Computed values

* Zn₃CdS₃Se in Cm, monoclinic: BLYP+D3 unit cell volume (16 atoms) 356.0 Å³, volume per atom 22.25 Å³